Calculated properties

Compound; Symmetry; Theory; Cell volume [Å³]; Number of formula units Z
Sr2YCoO5; C2/m; r2SCAN+U; 471.6; 4
Ta3Mg; P4/mmm; PET-OMAD-S (machine-learned potential); 72.91; 1